First-principles data

crystal	space group	method	remark	result
mercury tin sulfide HgSnS	Cmcm	r2SCAN+rVV10	has imaginary modes	maximum imaginary frequency in the phonon spectrum (given as negative) -98 cm^-1; maximum phonon frequency 291 cm^-1
SiOF2	Pnna	r2SCAN+rVV10	has imaginary modes	maximum imaginary frequency in the phonon spectrum (given as negative) -24 cm^-1; maximum phonon frequency 1178 cm^-1
manganese chromium niobium telluride MnCrNbTe4	Cm	r²SCAN	has imaginary modes	maximum imaginary frequency in the phonon spectrum (given as negative) -51 cm^-1
yttrium silver zirconium selenide Y3Ag3ZrSe8	R-3m	r2SCAN+rVV10	has imaginary modes	maximum imaginary frequency in the phonon spectrum (given as negative) -23 cm^-1; maximum phonon frequency 233 cm^-1; maximum ωLO(Γ) 233 cm^-1
SnSi(PO4)2	C2/m	r²SCAN	has imaginary modes	maximum imaginary frequency in the phonon spectrum (given as negative) -87 cm^-1; maximum phonon frequency 1247 cm^-1; maximum ωLO(Γ) 1247 cm^-1
BaAlSbSe4	P21/m	r2SCAN+rVV10	has imaginary modes	maximum imaginary frequency in the phonon spectrum (given as negative) -26 cm^-1; maximum phonon frequency 423 cm^-1; maximum ωLO(Γ) 423 cm^-1
scandium titanium iridium oxide ScTiIrO6	P-31c	r²SCAN	has imaginary modes	maximum imaginary frequency in the phonon spectrum (given as negative) -174 cm^-1
Sr3MgSb2O9	P-3m1	r²SCAN	has imaginary modes	maximum imaginary frequency in the phonon spectrum (given as negative) -137 cm^-1; maximum phonon frequency 814 cm^-1